DFT results

PBEsol gives Ca2Pt3Au (R-3m) (remark: without LO-TO splitting) a highest optical phonon frequency at Γ of 221 1/cm. r2SCAN+U gives K2NiF4-type La2NiO4 (remark: has imaginary modes; without LO-TO splitting) a highest optical phonon frequency at Γ of 670 1/cm. r2SCAN+U predicts that monoclinic CrSnO4 (C2/m) (remark: without LO-TO splitting) has a highest optical phonon frequency at Γ of 779 1/cm. r2SCAN gives Ba3Rh2O9 (R-3c) (remark: without LO-TO splitting) a highest optical phonon frequency at Γ of 714 1/cm. r2SCAN gives monoclinic ordered LiTlS0.5Te1.5 (C2) (+1% biaxial strain in the (001) plane) (remark: without LO-TO splitting) a highest optical phonon frequency at Γ of 363 1/cm. MACE-MPA-0 (machine-learned potential) predicts that L10 iron platinum (at 6 GPa) (remark: without LO-TO splitting) has a highest optical phonon frequency at Γ of 213 1/cm. SevenNet-0 (machine-learned potential) predicts that orthorhombic CrMo2Os6Si3 (Immm) (on the lattice of CrMo2Fe6Si3) (remark: doubtful: it relaxed to a cell whose proportions differ from the given one's by over 8%; without LO-TO splitting) has a highest optical phonon frequency at Γ of 417 1/cm. r2SCAN predicts that monoclinic CsAlBP2O8(OH) (P2_1/c) (remark: without LO-TO splitting) has a highest optical phonon frequency at Γ of 3805 1/cm. PBEsol gives orthorhombic MgHfZnGa (Pmmm) (+0.75% biaxial strain in the (010) plane) (remark: without LO-TO splitting) a highest optical phonon frequency at Γ of 292 1/cm. r2SCAN+rVV10 gives spinel Lu2CdSe4 (remark: without LO-TO splitting) a highest optical phonon frequency at Γ of 215 1/cm. MACE-MPA-0 (machine-learned potential) gives Sc2SbS (R-3m) (remark: without LO-TO splitting) a highest optical phonon frequency at Γ of 255 1/cm. PET-OMat-S (machine-learned potential) gives rhombohedral Pb3Sn2SeTe4 (R-3m) (remark: without LO-TO splitting) a highest optical phonon frequency at Γ of 137 1/cm. BLYP predicts that tetragonal MgY2ScN (P4/mmm) (remark: without LO-TO splitting) has a highest optical phonon frequency at Γ of 387 1/cm. r2SCAN+rVV10 predicts that monoclinic Y3Sn2SbTe8 (C2/m) (remark: without LO-TO splitting) has a highest optical phonon frequency at Γ of 179 1/cm. r2SCAN predicts that tetragonal CaCu2SiO4 (I-42m) (remark: without LO-TO splitting) has a highest optical phonon frequency at Γ of 881 1/cm. PBEsol gives Na2HgSiS3Te (Cm) (remark: without LO-TO splitting) a highest optical phonon frequency at Γ of 533 1/cm. rVV10 gives triclinic NSe2O (P-1) (at 0.5 GPa) (remark: without LO-TO splitting) a highest optical phonon frequency at Γ of 762 1/cm. r2SCAN predicts that tetragonal La2SnO2 (I4/mmm) (remark: has imaginary modes; without LO-TO splitting) has a highest optical phonon frequency at Γ of 450 1/cm. HSE06 predicts that tetragonal Mn2Ti2CSi2 (I4/mmm) (remark: doubtful; without LO-TO splitting) has a highest optical phonon frequency at Γ of 796 1/cm. SevenNet-0 (machine-learned potential) predicts that tetragonal Fe3GeO4 (I-42m) (remark: not the ground state; without LO-TO splitting) has a highest optical phonon frequency at Γ of 393 1/cm. r2SCAN gives monoclinic CuBSSe (Cc) (remark: without LO-TO splitting) a highest optical phonon frequency at Γ of 630 1/cm. PET-MAD-S 1.6 (machine-learned potential) gives ScPo (P63/mmc) (remark: without LO-TO splitting) a highest optical phonon frequency at Γ of 184 1/cm. PBEsol predicts that Pb4ZnS5 (R-3m) (remark: without LO-TO splitting) has a highest optical phonon frequency at Γ of 246 1/cm. PBEsol predicts that tetragonal LaAu2Cd2 (I4/mmm) (remark: without LO-TO splitting) has a highest optical phonon frequency at Γ of 145 1/cm.